DFT results

With r2SCAN meta-GGA, we obtain for AuIn2 (space group Fm-3m) (at 300 K) (remark: metallic, and in good metals electrons carry most of the heat; the lattice part leaves out scattering by electrons, so may be too high) an electronic heat conductivity λ_e at 300 K by the Wiedemann–Franz–Lorenz law of 94 W/m·K, a lattice heat conductivity of 2.7 W/m·K, an isotopically pure lattice thermal conductivity of 2.7 W/m·K, a lattice thermal conductivity including grain-boundary scattering (100 nm grains) of 1.9 W/m·K, a lattice thermal diffusivity α_L of 1.6 mm²/s, a constant-volume volumetric heat capacity ρc_v of 1.72 MJ/(m³ K) and an anharmonic phonon linewidth as a percentage of phonon frequency (weighted by heat capacity) of 3.0.